{"formula": "CoZnIn intermetallic", "sg": "Pmmm", "xc": "r2SCAN meta-GGA", "principal component of the electric field gradient at the cobalt site [×10²¹ V/m²]": 4.24, "cobalt electric field gradient (EFG) asymmetry parameter": 0.84, "magnitude of C_Q(Co) [MHz]": 43.1, "maximum cobalt nuclear quadrupole resonance (NQR) frequency [MHz]": 8.53, "principal component of the electric field gradient at the zinc site [×10²¹ V/m²]": 9.51, "zinc electric field gradient (EFG) asymmetry parameter": 0.56}
{"formula": "RbPaAt6", "sg": "C2/m", "xc": "r²SCAN+rVV10", "principal component of the electric field gradient at the rubidium site [×10²¹ V/m²]": -1.65, "rubidium electric field gradient (EFG) asymmetry parameter": 0.47, "magnitude of C_Q(Rb) [MHz]": 5.32, "maximum rubidium nuclear quadrupole resonance (NQR) frequency [MHz]": 2.75, "principal component of the electric field gradient at the protactinium site [×10²¹ V/m²]": 5.61, "protactinium electric field gradient (EFG) asymmetry parameter": 0.32}
{"formula": "HfTi5In4", "sg": "P4/mmm", "xc": "r2SCAN meta-GGA", "principal component of the electric field gradient at the hafnium site [×10²¹ V/m²]": -19.6, "hafnium electric field gradient (EFG) asymmetry parameter": 0.00, "magnitude of C_Q(Hf) [MHz]": 1598, "maximum hafnium nuclear quadrupole resonance (NQR) frequency [MHz]": 342}
{"formula": "Na2SrPuF8 (sodium strontium plutonium fluoride)", "sg": "I-4m2", "xc": "r²SCAN+U", "principal component of the electric field gradient at the strontium site [×10²¹ V/m²]": -1.84, "strontium electric field gradient (EFG) asymmetry parameter": 0.49, "magnitude of C_Q(Sr) [MHz]": 13.5, "maximum strontium nuclear quadrupole resonance (NQR) frequency [MHz]": 2.21, "principal component of the electric field gradient at the fluorine site [×10²¹ V/m²]": 4.77, "fluorine electric field gradient (EFG) asymmetry parameter": 0.09}
{"formula": "BaAg2Zn5 intermetallic", "sg": "Immm", "xc": "r2SCAN meta-GGA", "principal component of the electric field gradient at the barium site [×10²¹ V/m²]": -6.83, "barium electric field gradient (EFG) asymmetry parameter": 0.71, "magnitude of C_Q(Ba) [MHz]": 39.0, "maximum barium nuclear quadrupole resonance (NQR) frequency [MHz]": 21.0, "principal component of the electric field gradient at the silver site [×10²¹ V/m²]": -2.14, "silver electric field gradient (EFG) asymmetry parameter": 0.01}
{"formula": "LiNbO3-type manganese metastannate", "xc": "r²SCAN+U", "principal component of the electric field gradient at the oxygen site [×10²¹ V/m²]": 7.45, "oxygen electric field gradient (EFG) asymmetry parameter": 0.46, "magnitude of C_Q(O) [MHz]": 4.61, "maximum oxygen nuclear quadrupole resonance (NQR) frequency [MHz]": 1.33}
{"formula": "SrLa2Ag2 intermetallic", "sg": "P4/mbm", "xc": "r2SCAN meta-GGA", "principal component of the electric field gradient at the strontium site [×10²¹ V/m²]": 4.19, "strontium electric field gradient (EFG) asymmetry parameter": 0.00, "magnitude of C_Q(Sr) [MHz]": 30.9, "maximum strontium nuclear quadrupole resonance (NQR) frequency [MHz]": 5.15, "principal component of the electric field gradient at the lanthanum site [×10²¹ V/m²]": -5.23, "lanthanum electric field gradient (EFG) asymmetry parameter": 0.99}
{"formula": "RaCrTeO6", "sg": "C2", "xc": "r2SCAN meta-GGA", "principal component of the electric field gradient at the tellurium site [×10²¹ V/m²]": 9.89, "tellurium electric field gradient (EFG) asymmetry parameter": 0.07}
{"formula": "Cs3LuAs2S8", "sg": "P-1", "xc": "r²SCAN+rVV10", "principal component of the electric field gradient at the lutetium site [×10²¹ V/m²]": -13.7, "lutetium electric field gradient (EFG) asymmetry parameter": 0.40, "magnitude of C_Q(Lu) [MHz]": 1156, "maximum lutetium nuclear quadrupole resonance (NQR) frequency [MHz]": 244}
{"formula": "Sr2FeRuO6", "sg": "Fm-3m", "xc": "r²SCAN+U", "principal component of the electric field gradient at the ruthenium site [×10²¹ V/m²]": -0.086, "ruthenium electric field gradient (EFG) asymmetry parameter": 0.00, "magnitude of C_Q(Ru) [MHz]": 0.955, "maximum ruthenium nuclear quadrupole resonance (NQR) frequency [MHz]": 0.286, "principal component of the electric field gradient at the oxygen site [×10²¹ V/m²]": 8.24, "oxygen electric field gradient (EFG) asymmetry parameter": 0.00}
{"formula": "C13H8ClF2NO", "sg": "P-1", "xc": "r²SCAN+rVV10", "principal component of the electric field gradient at the oxygen site [×10²¹ V/m²]": -15.1, "oxygen electric field gradient (EFG) asymmetry parameter": 0.34, "magnitude of C_Q(O) [MHz]": 9.34, "maximum oxygen nuclear quadrupole resonance (NQR) frequency [MHz]": 2.74, "principal component of the electric field gradient at the nitrogen site [×10²¹ V/m²]": -6.94, "nitrogen electric field gradient (EFG) asymmetry parameter": 0.36}
{"formula": "AgBiF4 (silver bismuth fluoride)", "sg": "I4_1md", "xc": "r2SCAN meta-GGA", "principal component of the electric field gradient at the silver site [×10²¹ V/m²]": 5.17, "silver electric field gradient (EFG) asymmetry parameter": 0.64, "principal component of the electric field gradient at the bismuth site [×10²¹ V/m²]": -15.4, "bismuth electric field gradient (EFG) asymmetry parameter": 0.21, "magnitude of C_Q(Bi) [MHz]": 157, "maximum bismuth nuclear quadrupole resonance (NQR) frequency [MHz]": 26.1}
{"formula": "Ag8Te (silver telluride)", "sg": "I4/mmm", "xc": "r2SCAN meta-GGA", "principal component of the electric field gradient at the tellurium site [×10²¹ V/m²]": -17.4, "tellurium electric field gradient (EFG) asymmetry parameter": 0.00}
{"formula": "AgAlSiSe4", "sg": "I-4", "xc": "r²SCAN+rVV10", "principal component of the electric field gradient at the silicon site [×10²¹ V/m²]": 0.77, "silicon electric field gradient (EFG) asymmetry parameter": 0.00, "principal component of the electric field gradient at the selenium site [×10²¹ V/m²]": 23.4, "selenium electric field gradient (EFG) asymmetry parameter": 0.77}
{"formula": "RbSmS2 (rubidium samarium sulfide)", "sg": "R-3m", "xc": "r²SCAN+rVV10", "principal component of the electric field gradient at the rubidium site [×10²¹ V/m²]": -5.97, "rubidium electric field gradient (EFG) asymmetry parameter": 0.00, "magnitude of C_Q(Rb) [MHz]": 19.3, "maximum rubidium nuclear quadrupole resonance (NQR) frequency [MHz]": 9.64, "principal component of the electric field gradient at the sulfur site [×10²¹ V/m²]": 0.015, "sulfur electric field gradient (EFG) asymmetry parameter": 0.00}
{"formula": "Dy4Sb3 (dysprosium antimonide)", "sg": "I-43d", "xc": "r²SCAN+rVV10", "principal component of the electric field gradient at the antimony site [×10²¹ V/m²]": 8.15, "antimony electric field gradient (EFG) asymmetry parameter": 0.00, "magnitude of C_Q(Sb) [MHz]": 107, "maximum antimony nuclear quadrupole resonance (NQR) frequency [MHz]": 32.1}
{"formula": "CrNiRhPt intermetallic", "sg": "Pmmm", "xc": "r2SCAN meta-GGA", "principal component of the electric field gradient at the chromium site [×10²¹ V/m²]": -0.92, "magnitude of C_Q(Cr) [MHz]": 3.34, "maximum chromium nuclear quadrupole resonance (NQR) frequency [MHz]": 1.71, "principal component of the electric field gradient at the nickel site [×10²¹ V/m²]": -1.46}
{"formula": "RbI2Br", "sg": "Pnma", "xc": "r²SCAN+rVV10", "principal component of the electric field gradient at the rubidium site [×10²¹ V/m²]": -0.74, "rubidium electric field gradient (EFG) asymmetry parameter": 0.31, "magnitude of C_Q(Rb) [MHz]": 2.38, "maximum rubidium nuclear quadrupole resonance (NQR) frequency [MHz]": 1.21, "principal component of the electric field gradient at the bromine site [×10²¹ V/m²]": 30.4, "bromine electric field gradient (EFG) asymmetry parameter": 0.04}
{"formula": "Y6BiAs2Se3", "sg": "C2/m", "xc": "r²SCAN+rVV10", "principal component of the electric field gradient at the bismuth site [×10²¹ V/m²]": 3.28, "bismuth electric field gradient (EFG) asymmetry parameter": 0.03, "magnitude of C_Q(Bi) [MHz]": 33.5, "maximum bismuth nuclear quadrupole resonance (NQR) frequency [MHz]": 5.58, "principal component of the electric field gradient at the arsenic site [×10²¹ V/m²]": 1.44, "arsenic electric field gradient (EFG) asymmetry parameter": 0.46}
{"formula": "Sr2RhPdIn4 intermetallic", "sg": "Amm2", "xc": "r2SCAN meta-GGA", "principal component of the electric field gradient at the rhodium site [×10²¹ V/m²]": 5.88, "rhodium electric field gradient (EFG) asymmetry parameter": 0.27, "principal component of the electric field gradient at the palladium site [×10²¹ V/m²]": 8.21, "palladium electric field gradient (EFG) asymmetry parameter": 0.21, "magnitude of C_Q(Pd) [MHz]": 131, "maximum palladium nuclear quadrupole resonance (NQR) frequency [MHz]": 38.9}
{"formula": "Zr2TiNi2Pd2As4", "sg": "Pm", "xc": "r2SCAN meta-GGA", "principal component of the electric field gradient at the titanium site [×10²¹ V/m²]": -1.23, "titanium electric field gradient (EFG) asymmetry parameter": 0.59, "magnitude of C_Q(Ti) [MHz]": 7.33, "maximum titanium nuclear quadrupole resonance (NQR) frequency [MHz]": 1.51}
{"formula": "CaY2Rh3", "sg": "P4/mmm", "xc": "r2SCAN meta-GGA", "principal component of the electric field gradient at the calcium site [×10²¹ V/m²]": -0.37, "calcium electric field gradient (EFG) asymmetry parameter": 0.00, "magnitude of C_Q(Ca) [MHz]": 0.367, "maximum calcium nuclear quadrupole resonance (NQR) frequency [MHz]": 0.079, "principal component of the electric field gradient at the yttrium site [×10²¹ V/m²]": 0.78, "yttrium electric field gradient (EFG) asymmetry parameter": 0.00}
{"formula": "Ba5PbP2 (barium lead phosphide)", "sg": "I4/mcm", "xc": "r²SCAN+rVV10", "principal component of the electric field gradient at the lead site [×10²¹ V/m²]": -10.6, "lead electric field gradient (EFG) asymmetry parameter": 0.00, "principal component of the electric field gradient at the phosphorus site [×10²¹ V/m²]": 0.90, "phosphorus electric field gradient (EFG) asymmetry parameter": 0.29}
{"formula": "Sc8MnGa2 intermetallic", "sg": "Immm", "xc": "r2SCAN meta-GGA", "principal component of the electric field gradient at the manganese site [×10²¹ V/m²]": -1.45, "manganese electric field gradient (EFG) asymmetry parameter": 0.25, "magnitude of C_Q(Mn) [MHz]": 11.5, "maximum manganese nuclear quadrupole resonance (NQR) frequency [MHz]": 3.42, "principal component of the electric field gradient at the gallium site [×10²¹ V/m²]": 4.01, "gallium electric field gradient (EFG) asymmetry parameter": 0.92}